Cd₈S₄TeSe₃ (P3m1, #156); PET-OMAD-S (machine-learned potential); volume of the conventional unit cell 433.5 Å³; number of formula units Z 1; volume per atom 27.09 Å³
Sr4SnBi4 (P-43n); r²SCAN+rVV10; volume of the conventional unit cell 2744 Å³; number of atoms in the cell 72; volume per atom 38.11 Å³
CSi3 (P3m1); PBEsol; volume of the conventional unit cell 58.18 Å³; number of formula units Z 1; volume per atom 14.55 Å³
OCl₂ (I4₁/amd, #141); r²SCAN+D3(BJ); volume of the conventional unit cell 509.0 Å³; number of atoms in the cell 24
Zr2NTe (P63/mmc); PET-MAD-S 1.6 (machine-learned potential); volume of the conventional unit cell 141.1 Å³; number of formula units Z 2
Fe₅GeSi₂ (Cmcm, #63); r2SCAN; volume of the conventional unit cell (32 atoms) 382.7 Å³
SnCd₂Zn₃Te₆ (P3m1, #156); HSE06; volume of the conventional unit cell 402.3 Å³; number of atoms in the cell 12
HfTi₂C₄ (Immm, #71); r2SCAN; volume of the conventional unit cell (14 atoms) 132.7 Å³